Computed values

- PtSe [P42/mmc]: DFT-LDA unit cell volume 83.83 Å³, number of atoms in the cell 4, volume per atom 20.96 Å³
- Li2MgSiO4 [P21/c]: DFT (r2SCAN) unit cell volume 333.4 Å³, number of atoms in the cell 32
- Na2Sn3GeTe6 [C2/m, #12]: DFT (PBEsol) unit cell volume 696.0 Å³, number of atoms in the cell 24
- RuCoTiSi6 [I4mm, #107]: DFT (PBEsol) unit cell volume (Z = 2) 260.0 Å³
- Ag2CuZn [P4mm, #99]: DFT-LDA unit cell volume 55.45 Å³, number of formula units Z 1, volume per atom 13.86 Å³
- Hg3Re2O8 [P-1, #2]: r²SCAN+rVV10 unit cell volume 232.6 Å³, number of atoms in the cell 13
- Cs2MgBr2Cl2 [I4/mmm]: DFT (PBEsol) unit cell volume 455.6 Å³, number of formula units Z 2
- K2TaNbO6 [Imm2, #44]: optB88-vdW unit cell volume 260.2 Å³, number of formula units Z 2
- GeSnC3 [R-3m]: r²SCAN+rVV10 unit cell volume (hexagonal axes) 375.8 Å³, number of atoms in the cell 30
- UPSe [P4/nmm, #129]: MACE-MPA-0 (machine-learned potential) unit cell volume (Z = 2) 121.1 Å³, volume per atom 20.19 Å³
- W2V4C5Si [P3m1]: DFT (r2SCAN) unit cell volume (12 atoms) 124.0 Å³, volume per atom 10.33 Å³
- LaYSc2O6 [P4/mmm, #123]: PET-OMat-S (machine-learned potential) unit cell volume 132.6 Å³, number of formula units Z 1, volume per atom 13.26 Å³
- K3CaMg2F9 [P-3m1]: DFT (r2SCAN) unit cell volume 209.6 Å³, number of formula units Z 1, volume per atom 13.97 Å³
- Cd2SSe [Pmn2_1, #31]: PET-OMat-S (machine-learned potential) unit cell volume 223.6 Å³, number of formula units Z 2
- theta-TaN [P-6m2]: DFT (PBEsol) unit cell volume 21.23 Å³, number of formula units Z 1, volume per atom 10.62 Å³
- InGeSb [P3, #143]: r²SCAN+rVV10 unit cell volume (78 atoms) 2378 Å³
- WTi3Si4 [Pm, #6]: rVV10 unit cell volume (8 atoms) 118.1 Å³
- In2Al5GaTe4S4 [Cm, #8]: rVV10 unit cell volume 892.5 Å³, number of formula units Z 2
- TaCo2Si2 [I4/mmm, #139]: r²SCAN+rVV10 unit cell volume (10 atoms) 123.7 Å³
- yttrium niobate (YNbO4) [Imm2, #44]: PET-OMat-S (machine-learned potential) unit cell volume 270.0 Å³, number of formula units Z 2
- Mo2Ru [I4/mmm, #139]: DFT (r2SCAN) unit cell volume (6 atoms) 90.89 Å³
- Na3In3CrBr8 [C2/m, #12]: r²SCAN+U+rVV10 unit cell volume 932.7 Å³, number of formula units Z 2
- TaNb [Cmmm, #65]: DFT (r2SCAN) unit cell volume 72.16 Å³, number of formula units Z 2
- SiAsS [P-1]: r²SCAN+rVV10 unit cell volume 139.4 Å³, number of formula units Z 2, volume per atom 23.24 Å³